DFT results

Pt8Ga (I4/mmm) / DFT-PBEsol / unit cell volume (Z = 2): 268.0 Å³
w-BN (P63mc) / MACE-MPA-0 (machine-learned potential) / unit cell volume: 23.41 Å³ / number of formula units Z: 2
LaCuInGa2 (Imm2) / DFT (r2SCAN) / volume of the unit cell: 206.5 Å³ / number of formula units Z: 2 / volume per atom: 20.65 Å³
YbNbO4 (Cmmm) / DFT-PBE / cell volume V: 156.2 Å³ / number of formula units Z: 2
PtAg5 (P-6m2) / PET-MAD-S 1.6 (machine-learned potential) / volume of the conventional unit cell: 101.7 Å³ / number of atoms in the cell: 6 / volume per atom: 16.94 Å³
In3Se2S (Cm) / PET-OMAD-S+D3(BJ) (machine-learned potential) / cell volume (Z = 4): 634.1 Å³
La3LuRu4Sn2 (Amm2) / DFT-PBEsol / unit cell volume (Z = 2): 435.8 Å³
lacunar spinel Mo4GaS8 (F-43m) / DFT-PBE / unit cell volume (Z = 4): 945.2 Å³
RhPt2Cu4Ni (I4/mmm) / PET-OMat-S (machine-learned potential) / unit-cell volume (16 atoms): 209.0 Å³
PbBe4SSe4 (Imm2) / DFT-PBEsol / unit cell volume (20 atoms): 388.5 Å³ / volume per atom: 19.43 Å³
ZrAu2 (I4/mmm) / SCAN / cell volume V (6 atoms): 110.3 Å³ / volume per atom: 18.38 Å³
InVO4 (Cmmm) / SevenNet-0 (machine-learned potential) / unit cell volume (Z = 2): 141.5 Å³
LiLuS2 (R-3m) / vdW-DF2 / unit cell volume (hexagonal axes, 12 atoms): 250.2 Å³
AuSeCl (P-1) / r2SCAN+rVV10 / conventional cell volume: 157.1 Å³ / number of formula units Z: 2
Hf4AgN2S (P-6m2) / r2SCAN+SOC / conventional cell volume (Z = 1): 121.1 Å³
CaFe2O4-type BaLa2O4 / hybrid DFT (HSE06) / unit-cell volume: 500.6 Å³ / number of formula units Z: 4